Simulation summary

Task: estimate the r2SCAN+D3, averaged at 300 K result for SbAsBr6 (space group R3).
Answer: ⟨mh*⟩ 0.80 m_e